Formula, Symmetry, Functional, Result
Ti₃VSe₈, R3̄m, r2SCAN+rVV10, Bader volume averaged over Ti sites 9.4 Å^3; Bader volume averaged over V sites 9.9 Å^3; Bader volume averaged over Se sites 28.6 Å^3
Nb₂S, P4/nmm, r2SCAN+rVV10, Bader volume averaged over Nb sites 16.0 Å^3; Bader volume averaged over S sites 19.5 Å^3
Zr₈O₃N₂, C2/m, r2SCAN, Bader volume averaged over Zr sites 17.2 Å^3; Bader volume averaged over O sites 11.0 Å^3; Bader volume averaged over N sites 11.4 Å^3
Ca₃Rh₄Ge₁₃, Pm3̄n, r2SCAN, Bader volume averaged over Ca sites 13.0 Å^3; Bader volume averaged over Rh sites 19.2 Å^3; Bader volume averaged over Ge sites 19.3 Å^3